First-principles data

rhombohedral LiOH (space group R3m) by MACE-MPA-0+D3(BJ) (machine-learned potential) → volume of the unit cell (hexagonal axes, Z = 3) 70.37 Å³